Simulation summary

| Compound | Symmetry | System | Theory | Remark | Result | experiment |
|---|---|---|---|---|---|---|
| La$_2$GeI$_2$ | R$\bar{3}$m | ultrathin sheet, 1L nanosheet | rVV10 | - | cleaving energy 0.28 J/m2 | - |
| SmBi$_2$O$_4$I | P4/mmm | - | r²SCAN | - | zz component of the Bi electric-field-gradient tensor in its principal axis system -18.8 ×10²¹ V/m²; EFG asymmetry parameter η at the Bi site 0.00; unsigned quadrupole coupling constant (QCC) of Bi 192 MHz; highest-frequency Bi NQR line 32.0 MHz; zz component of the O electric-field-gradient tensor in its principal axis system 7.18 ×10²¹ V/m²; EFG asymmetry parameter η at the O site 0.81 | - |
| RbKS | Pnma | - | HSE | - | calculated lowest direct bandgap 3.41 eV | - |
| Ca$_2$CePaP$_4$ | P2/m | - | r²SCAN | - | size of the spin moment per cerium atom with spin-orbit interaction included 0.81 μ_B; net μ$_{spin}$ (SOC) 0.89 μB per formula unit | - |
| Ir$_4$Ga$_8$Si | Cmce | temperature: 300 | HSE | - | κ$_L$,c (300 K, BTE, HSE06) 4.61 W/mK; κ$_L$ enhancement of the isotopically pure crystal over natural abundance at 300 K in HSE06 0.4 % | - |
| Au$_3$BiTe$_4$ | C2/m | at the lattice parameters of Ag$_3$BiTe$_4$ | r²SCAN | - | frequency of the lowest Γ-point optical mode (negative values denote imaginary frequencies) -62.27 cm-1 | - |
| La$_2$RuRh$_3$As$_4$ | P$\bar{4}$m2 | - | r²SCAN | metallic, and in good metals electrons carry most of the heat | Pugh's ductility index (B/G) 2.31; longitudinal acoustic velocity 5.11 km/s; transverse acoustic velocity 2.68 km/s; average speed of sound 3.00 km/s; Debye temperature 337 K; minimum lattice thermal conductivity 0.83 W/mK | - |
| tantalum(IV) chloride | C2/m | 300 K | r2SCAN+rVV10 | - | a-axis lattice thermal conductivity of a single 100 nm grain 0.61 W/mK; grain-interior phonon thermal conductivity parallel to b at 100 nm grain size 6.5 W/mK; intragranular κ$_{lat}$ along the c axis (grain size 100 nm) 0.64 W/mK | - |
| C$_{12}$H$_{12}$N$_2$O$_3$ | P$\bar{1}$ | - | r2SCAN+rVV10 | - | effective mass of holes at 4° to the a-axis 3.9 m_e; hole eff. mass (11° from c) 29 m_e | - |
| CaGe | Cmcm | - | r²SCAN | - | Ca root mean square displacement (1D RMSD) at 0 K 0.052 angstrom; Ge root mean square displacement (1D RMSD) at 0 K 0.044 angstrom | - |
| Sc$_2$Mn$_3$Co | P6$_3$/mmc | double counting: fixed, bands: pbesol, kelvin: 600 | PBEsol+DMFT at 600 K with a fixed double counting | - | smaller of the magnetic-ion shares of the valence and conduction band edge states in DMFT, taken as 0 when no gap exists or a wide band sets it 0.00 % | - |
| dibismuth tritelluride | R$\bar{3}$c | - | GGA-PBEsol | - | calculated band gap 0.31 eV | Bi2Te3 (R-3m): band gap = 0.14 eV (298 K, indirect) |
| CoCu$_2$Al$_4$ | R$\bar{3}$m | - | SevenNet-0 (machine-learned potential) | - | frequency of the lowest Γ-point optical mode (negative values denote imaginary frequencies) 63.82 cm-1 | - |
| CeCr$_2$IO$_8$ | Cmmm | - | r²SCAN | - | DOS(E$_F$) 0.16 per eV per atom | - |
| K$_2$LiSb$_3$O$_9$ | P$\bar{3}$ | - | r²SCAN | - | mass per unit volume 4.54 g/cc; energy above the convex hull of competing phases 75 meV atom⁻¹; cohesive energy (E$_{coh}$) 4.14 eV/atom | - |
| ZnTa$_2$N$_4$ | Fd$\bar{3}$m | hole carriers | r2SCAN + SOC | The undoped crystal's own electrons and holes change the coefficient by 10 μV/K or more up to 10¹⁸ per cm³ at 600 K and up to 10¹⁹ at 900 K, and the second set's often at heavier doping and lower temperature too. Those values, of which some even have their sign reversed, hang on the gap, and on giving electrons and holes the same relaxation time. r2SCAN usually makes a gap too narrow. HSE06 gives these bands a gap of 1.10 eV | maximum PF/τ at 300 K 15 ×10¹⁰ W/(m K² s); maximum PF/τ at 600 K 49 ×10¹⁰ W/(m K² s); maximum PF/τ at 900 K 82 ×10¹⁰ W/(m K² s) | - |